DFT results

RbBrF [I4/mmm] | PET-MAD-S 1.6+D3(BJ) (machine-learned potential) | unit cell volume (Z = 4) 313.5 Å³
GaIr2Ni [P4/mmm, no. 123] | DFT-LDA | cell volume (Z = 1) 50.88 Å³
N4V3Zr [Cmmm, no. 65] | MACE-MPA-0 (machine-learned potential) | conventional cell volume (Z = 2) 152.2 Å³ | volume per atom 9.515 Å³
Mn5N8Si3 [P-4, no. 81] | r²SCAN | cell volume 171.2 Å³ | number of atoms in the cell 16